Calculated properties

Crystal & Space group & Functional & Unit-cell volume (Z = 4) [Å³] \\
\hline
Heusler TiCo2Mn & Fm-3m & GGA-PBE & 200.1 \\